Calculated properties

Within r2SCAN+DMFT at 600 K with a fixed double counting, Tb₃Mn₂Co₇ (R3̄m) (remark: 4f levels left out) is found to have a daylight transmittance of a metal's 10 nm film by DMFT of 21 %, a paramagnet's gap in DMFT's optics of 0.0 eV, a weight of the conductivity under 0.5 eV by DMFT, as a share of the bands' of 94 %, an absorption coefficient at 5000 nm by DMFT of 27.2 per μm, a reflectance at 5000 nm by DMFT of 83 % and a solar absorptance of a flat surface by DMFT of 35.8 %.